With HSE06, we obtain for a vacant Cd site in MgCdZn₂Se₄ (No. 121) (remark: further charges may be stable) a (+2/0) CTL above the VBM of 0.52 eV, a (+2/0) CTL below the CBM of 1.91 eV, a (0/-2) CTL above the VBM of 0.99 eV and a (0/-2) CTL below the CBM of 1.44 eV.
Calculations on Mg₁₉CoO₂₀ (No. 123) with r2SCAN+U yield a ρ of 3.75 g/cm^3 and a ΔE vs. competing phases of 1 meV atom⁻¹.
Calculations on tritin tetranitride (Sn₃N₄) (No. 62) with PBEsol yield a heat of formation of 0.23 eV per atom.
With HISS, we obtain for Au₂CuSn₃ (No. 11) a density of states within about 0.4 eV of the Fermi energy of 0.296 states/eV per atom.